Calculated properties

According to r²SCAN, SnMgTh [I4/mmm] has an interband imaginary permittivity ε″ at 0.5 eV of 20, an interband imaginary permittivity ε″ at 0.75 eV of 25, an interband imaginary permittivity ε″ at 1 eV of 21, an interband imaginary permittivity ε″ at 1.25 eV of 22, an interband imaginary permittivity ε″ at 1.5 eV of 22 and an interband imaginary permittivity ε″ at 2 eV of 22.
According to r²SCAN, PuSi2 [P6/mmm] has an interband imaginary permittivity ε″ at 0.5 eV of 48, an interband imaginary permittivity ε″ at 0.75 eV of 49, an interband imaginary permittivity ε″ at 1 eV of 39, an interband imaginary permittivity ε″ at 1.25 eV of 33, an interband imaginary permittivity ε″ at 1.5 eV of 34 and an interband imaginary permittivity ε″ at 2 eV of 30.
At the r²SCAN level, Zr4TiCo [P4/mcc] shows an interband imaginary permittivity ε″ at 3 eV of 16 and an interband imaginary permittivity ε″ at 5 eV of 9.1.
At the r²SCAN level, Rh7Y4P6 [Im-3m] shows an interband imaginary permittivity ε″ at 0.5 eV of 30, an interband imaginary permittivity ε″ at 0.75 eV of 24, an interband imaginary permittivity ε″ at 1 eV of 38, an interband imaginary permittivity ε″ at 1.25 eV of 25, an interband imaginary permittivity ε″ at 1.5 eV of 27 and an interband imaginary permittivity ε″ at 2 eV of 20.
At the r²SCAN level, Pd2CuBi [P4/mmm] shows an interband imaginary permittivity ε″ at 0.5 eV of 58, an interband imaginary permittivity ε″ at 0.75 eV of 53, an interband imaginary permittivity ε″ at 1 eV of 40, an interband imaginary permittivity ε″ at 1.25 eV of 39, an interband imaginary permittivity ε″ at 1.5 eV of 31 and an interband imaginary permittivity ε″ at 2 eV of 20.
At the r²SCAN level, CuZr6Sb2 [P-62m] shows an interband imaginary permittivity ε″ at 0.5 eV of 37, an interband imaginary permittivity ε″ at 0.75 eV of 30, an interband imaginary permittivity ε″ at 1 eV of 31, an interband imaginary permittivity ε″ at 1.25 eV of 30, an interband imaginary permittivity ε″ at 1.5 eV of 26 and an interband imaginary permittivity ε″ at 2 eV of 21.
According to r2SCAN+rVV10, Bi2SrSb [P4/mmm] has an interband imaginary permittivity ε″ at 3 eV of 6.5 and an interband imaginary permittivity ε″ at 5 eV of 4.3.
At the r²SCAN level, In2Mg [Cmcm] shows an interband imaginary permittivity ε″ at 0.5 eV of 84, an interband imaginary permittivity ε″ at 0.75 eV of 76, an interband imaginary permittivity ε″ at 1 eV of 72, an interband imaginary permittivity ε″ at 1.25 eV of 61, an interband imaginary permittivity ε″ at 1.5 eV of 36 and an interband imaginary permittivity ε″ at 2 eV of 14.
At the r²SCAN level, In2Au4Y3 [Amm2] shows an interband imaginary permittivity ε″ at 0.5 eV of 54, an interband imaginary permittivity ε″ at 0.75 eV of 32, an interband imaginary permittivity ε″ at 1 eV of 24, an interband imaginary permittivity ε″ at 1.25 eV of 22, an interband imaginary permittivity ε″ at 1.5 eV of 25 and an interband imaginary permittivity ε″ at 2 eV of 20.
According to r²SCAN, Sn2Ru2CeLa [Cm] has an interband imaginary permittivity ε″ at 3 eV of 14 and an interband imaginary permittivity ε″ at 5 eV of 10.
At the r²SCAN level, SnGa2Mg8 [C2/m] shows an interband imaginary permittivity ε″ at 0.5 eV of 40, an interband imaginary permittivity ε″ at 0.75 eV of 33, an interband imaginary permittivity ε″ at 1 eV of 38, an interband imaginary permittivity ε″ at 1.25 eV of 45, an interband imaginary permittivity ε″ at 1.5 eV of 50 and an interband imaginary permittivity ε″ at 2 eV of 37.
At the r²SCAN level, Sr4Ru3O10 [Cmce] shows an interband imaginary permittivity ε″ at 3 eV of 4.1 and an interband imaginary permittivity ε″ at 5 eV of 2.8.
According to r²SCAN, AlCuMg2 [P4mm] has an interband imaginary permittivity ε″ at 3 eV of 6.7 and an interband imaginary permittivity ε″ at 5 eV of 2.4.
At the r²SCAN level, Ba5Zn4Al [P4/mmm] shows an interband imaginary permittivity ε″ at 3 eV of 3.7 and an interband imaginary permittivity ε″ at 5 eV of 2.9.
At the r²SCAN level, L10 GaFeNi2 shows an interband imaginary permittivity ε″ at 0.5 eV of 23, an interband imaginary permittivity ε″ at 0.75 eV of 17, an interband imaginary permittivity ε″ at 1 eV of 11, an interband imaginary permittivity ε″ at 1.25 eV of 9.9, an interband imaginary permittivity ε″ at 1.5 eV of 11 and an interband imaginary permittivity ε″ at 2 eV of 22.
At the r²SCAN level, Zn3AgPd4La2 [P-4m2] shows an interband imaginary permittivity ε″ at 0.5 eV of 62, an interband imaginary permittivity ε″ at 0.75 eV of 65, an interband imaginary permittivity ε″ at 1 eV of 45, an interband imaginary permittivity ε″ at 1.25 eV of 26, an interband imaginary permittivity ε″ at 1.5 eV of 19 and an interband imaginary permittivity ε″ at 2 eV of 11.